Formula  Space group  System  Theory  Result  lab value
Na3TbTl4  I-4m2, tetragonal  -  GGA-PBEsol  direction-averaged CLTE (PBEsol, full QHA, T = 300 K) 29.2 ×10⁻⁶ K⁻¹; degree of compensation of positive thermal expansion by NTE modes at T = 300 K, calculated with PBEsol 0.0 %; adiabatic compression heating coefficient at 300 K calculated with PBEsol 14.1 K/GPa  -
Mg5O3(TeO3)2  R32, rhombohedral  -  r2SCAN+rVV10  shear modulus of elasticity 36 GPa; Young's modulus E 86 GPa  -
ZrCu4Ag  F-43m, cubic  -  GGA-PBEsol  ρ(300 K) 31.8 uOhm cm  -
NH4HPI3  P-1, triclinic  -  PBE+D3  E_f -0.29 eV/atom  -
LaRu4B4  P42/n, tetragonal  -  r2SCAN meta-GGA  net magnetization 0.00 μB per atom  -
Pb2SI2  R-3m  -  r2SCAN+rVV10  density ρ 6.64 g/cm³; energy of cohesion 3.13 eV/atom  -
NaCl-type SrO  -  biaxially strained by +0.75% in the (001) plane  GGA-PBEsol  density ρ 5.063 g/cm³; average nearest-neighbour interatomic distance 2.552 angstrom; shortest O–neighbor distance in the first coordination shell 2.552 angstrom; distance from oxygen to the furthest atom in its first coordination sphere 2.581 angstrom; perpendicular strain ε⊥ along the (001) normal -0.387 %  unstrained SrO (cubic, Fm-3m): density = 5.1 g/cm³ (298 K)
Zr2HfCN2  I4/mmm  -  r2SCAN meta-GGA  near-Fermi-level density of states (DOS, window half-width ≈ 0.2 eV) 0.244 states/eV per atom; Hill shear modulus 183.3 GPa; VRH Young's modulus 444.5 GPa; C11 500.9 GPa; C12 162.9 GPa; C13 115.2 GPa  -